First-principles data

[r²SCAN+D3(BJ)] Li2Sr2AsPO8 [Amm2, no. 38] (remark: doubtful: it includes the strain energy of another functional's geometry): formation energy = -2.58 eV per atom